DFT results

DFT (r2SCAN) run on hafnium titanium carbide HfTi₃C₄ (Pm-3m), (100) facet, HfTiC₂-terminated, with Ti₂C₂ beneath finished: electron work function = 4.13 eV
HSE12s run on ruthenium rhodium aluminum silicide RuRhAlSi (F-43m), (110) facet, film thickness 10.4 Å finished: mean density of states in a window of roughly ±0.2 eV centred on E_F = 0.316 states/eV per atom
MN12-SX run on Ir2PbB2 (I4/mmm) finished: calculated E_gap = 0.00 eV
HSE06 with spin–orbit coupling run on MgTa2O6 (P42/mnm), holes finished: thermopower S with 1e+18 carriers/cm³ at 900 K = 715 μV/K, thermopower S with 1e+19 carriers/cm³ at 900 K = 517 μV/K, thermopower S with 1e+20 carriers/cm³ at 900 K = 321 μV/K, thermopower S with 1e+21 carriers/cm³ at 900 K = 142 μV/K
r2SCAN+U run on gadolinium nickel oxide Gd₂Ni₂O₅ (P4/mmm) finished: bulk modulus B = 149 GPa
hybrid DFT (HSE06) run on CdAg₂SiTeSe₃ (Pc) finished: E_f = -0.42 eV atom⁻¹
DFT (r2SCAN) run on potassium magnesium tungsten oxide K₄MgW₃O₁₂ (P-1) finished: 3p orbital population per K atom (occupied states) = 6.0, mean energy of the filled potassium 3p states measured from the valence band edge = -10.74 eV, 5d orbital population per W atom (occupied states) = 3.2, mean energy of the filled tungsten 5d states measured from the valence band edge = -3.10 eV, 2p orbital population per O atom (occupied states) = 4.9, mean energy of the filled oxygen 2p states measured from the valence band edge = -1.56 eV
SevenNet-0 (machine-learned potential) run on zirconium sulfide ZrS (P-62m) finished: lowest q = 0 optical phonon frequency ν_opt (minus sign if imaginary) = -86.51 cm^-1